Compound & Symmetry & System & Functional & Remark & Net moment [μB/atom] \\
\hline
As₂InKZn & #62 & - & HSE06+D3 & - & 0.00 \\
Na₂O₄S & #62 & - & r2SCAN & - & 0.00 \\
La₅S₈ & #82 & - & r2SCAN+rVV10 & - & 0.08 \\
Co₄Ir₂MoTa & #65 & +0.75% uniaxial strain along [001] & PBEsol & - & 0.09 \\
AuH₄O₄Rb & #12 & - & r2SCAN+rVV10 & - & 0.00 \\
Lu2Mg3Ti2GeO12 & I41/acd & - & r2SCAN & - & 0.00 \\
Al₂RbSbTe₂ & #115 & - & HSE06+D3 & - & 0.00 \\
Au₆Ti & #139 & - & r2SCAN & - & 0.00 \\
Mo₂O₃₆Sc₁₈Se & #147 & - & r2SCANh & - & 0.00 \\
ZrRuIr2 & P4/mmm & - & r2SCAN & - & 0.00 \\
Ba6Pt2As & C2/m & - & r2SCAN+rVV10 & - & 0.05 \\
F₄Rh & #43 & - & r2SCAN & - & 0.20 \\
F₂Gd₂MgNa₂O₁₂Si₄ & #14 & - & r2SCAN & - & 0.00 \\
GeO₆Sn₂ & #150 & - & r2SCAN & - & 0.00 \\
BiIrO₈Tl₂ & #65 & - & PBEsol & - & 0.10 \\
CaLa3Mg5 & P4/nmm & - & r2SCAN & the magnetic order is undecided & 0.02 \\
Mg2GaPN4 & Pmn21 & - & r2SCAN+rVV10 & - & 0.00 \\
CoNiCu3 & Cm & +5.4% shear strain between [001] and [010] & r2SCAN & - & 0.48 \\
BS₃SbSe & #14 & - & r2SCAN & - & 0.00 \\
ordered Sr₀.₅Ca₀.₅ & #129 & - & r2SCAN & - & 0.17 \\
AgBiKRb & #40 & - & r2SCAN+rVV10 & - & 0.00 \\
AlCoMn₂Sc₂ & #12 & - & AM05 & - & 0.27 \\
CuO₂₄P₆Sn₂Ti₃ & #1 & - & r2SCAN+U & - & 0.03 \\
MnPd & Pm-3m & - & optB88-vdW & in its own antiferromagnetic order & 0.00 \\
Cd₄Mg₂NaTe₈Y & #164 & - & r2SCAN+rVV10 & - & 0.00 \\
ordered HgSn₀.₅Ge₀.₅As₂ & #82 & - & r2SCAN+rVV10 & - & 0.00 \\
Co₂Pt & #63 & spins parallel & HSE06 & - & 1.51 \\
Fe4Ir & - & (110) film, about 9 Å thick ({310} on the underlying cubic axes), with Mo for the outermost Fe & PBEsol & - & 1.48 \\
FeNi₆Pd & #123 & - & r2SCAN & - & 0.94 \\
Co₃Pt₄V₂ & #12 & - & r2SCAN & - & 0.46 \\
O₆Pu₂Tl & #162 & - & r2SCAN & - & 0.78 \\
As₂CaLi₄P₂Yb₂ & #71 & - & r2SCAN & - & 0.00 \\